[r2SCAN] RbK3Ge2I8 (space group Amm2, #38) (remark: doubtful: the cell and its end members may not have kept one structure): energy of mixing from Rb2GeI4 and K2GeI4 in the I4/mmm structure = 0.595 meV/atom